compound & space group & system & functional & remark & result \\
\hline
Ga$_4$SnSb$_2$Se & I$\bar{4}$2m & point defect Sb$_{Sn}$, Δμ at the growth limit of lowest defect ΔH$_f$ & r²SCAN+rVV10 with HSE06 band edges & - & formation energy with Fermi level at valence band top (charge +1) -0.17 eV; formation energy with Fermi level at valence band top (charge 0) 0.50 eV \\
Ti3VS8 & R-3m & - & r²SCAN+rVV10 & - & density 3.21 g/cm³ \\
TbErAg$_2$Se$_4$ & Cmm2 & point defect H$_{i}$, Δμ at the growth limit of lowest defect ΔH$_f$ & r²SCAN with HSE06 band edges & further charges may be stable & formation energy with Fermi level in mid gap 1.97 eV \\
C7H4BrNS & P2_1, No. 4 & - & SevenNet-0+D3(BJ) (machine-learned potential) & without LO-TO splitting & highest zone-center phonon frequency 3233 cm-1 \\